Compound; Space group; Method; Result
(010)-oriented NaGe3P3 surface; Pmc21, No. 26; DFT-r2SCAN; surface energy γ 0.3 J m-2
Sr3Mn2MoO9; P-3m1, No. 164; DFT-HSE06; computed E_gap 0.0 eV